Calculated properties

Crystal & Symmetry & Functional & net moment μ_net of the free-standing layer [μB per formula unit] & Geometric thickness of one layer (without vdW radii) [Å] & Stacking period per layer in the parent crystal [Å] & Minimum interatomic separation between neighbouring layers [Å] \\
\hline
Co2NbTe3 & P21/m & r²SCAN+rVV10 & 0.61 & 3.82 & 6.91 & 3.88 \\